DFT results

niobium molybdenum selenide NbMoSe$_4$ (space group Cm, monoclinic), sheet, 2-layer-thick film
functional: PBE+D3(BJ)
cleavage energy E$_{cl}$: 0.67 J/m^2

WMoS3Se (space group Pm), sheet, 1 layer
functional: PBE+D3(BJ)
cleavage energy E$_{cl}$: 0.54 J/m^2

scandium palladium iodide ScPd$_5$I$_2$ (space group I4/mmm, tetragonal), sheet, 2-layer-thick film
functional: PBE+D3(BJ)
cleavage energy E$_{cl}$: 0.62 J/m^2

In5GaSe6 (space group Cm), sheet, 1 layer
functional: PBE+D3(BJ)
cleavage energy E$_{cl}$: 0.31 J/m^2

rhombohedral graphite (C) (space group R-3m, rhombohedral), sheet, 2-layer-thick film
functional: LDA
cleavage energy E$_{cl}$: 0.13 J/m^2

rhombohedral Sb2Se3 (space group R-3m), sheet, 1 layer
functional: r2SCAN+D3(BJ)
cleavage energy E$_{cl}$: 0.33 J/m^2

SiH (space group P-3m1, trigonal), sheet, thickness 1 layer
functional: rev-vdW-DF2
cleavage energy E$_{cl}$: 0.18 J/m^2

indium sulfide InS (space group C2/m, monoclinic), sheet, 2-layer-thick film
functional: r2SCAN+D4
cleavage energy E$_{cl}$: 0.41 J/m^2